First-principles data

| formula | symmetry | method | isotropic aggregate V<sub>P</sub> [km s⁻¹] | v<sub>t</sub> (polycrystal) [km s⁻¹] | Θ<sub>D</sub> (elastic) [K] |
|---|---|---|---|---|---|
| Ca3VO4 | P2/c | PBEsol | 7.869 | 4.646 | 665.2 |